Simulation summary

r²SCAN+U and HSE06 predicts that MgFeF6 (P-1, no. 2) has a frequency of the most intense IR-active phonon of 537 1/cm, a band strength A of the most intense IR absorption of 677 km/mol, a total integrated IR intensity of 2741 km/mol and a highest LO frequency of the IR-active modes of 710 1/cm.
r²SCAN + spin-orbit coupling gives p-type conduction in Mg3Sn2O7 (Cmc2_1, no. 36) (remark: The holes are so heavy that they may hop rather than move in bands, which the calculation assumes) a Seebeck coefficient S at T = 300 K and doping concentration 1e+18 cm⁻³ of 783 μV/K, a Seebeck coefficient S at T = 300 K and doping concentration 1e+19 cm⁻³ of 585 μV/K, a Seebeck coefficient S at T = 300 K and doping concentration 1e+20 cm⁻³ of 387 μV/K and a Seebeck coefficient S at T = 300 K and doping concentration 1e+21 cm⁻³ of 196 μV/K.